DFT results

TaRuCu3Pt (R3m)
functional: DFT-PBEsol
volume of the conventional unit cell (hexagonal axes): 239.1 Å³
number of formula units Z: 3
volume per atom: 13.28 Å³

potassium iron sulfide (KFeS3) (R-3m)
functional: DFT-PBEsol
unit-cell volume (hexagonal axes, 30 atoms): 623.7 Å³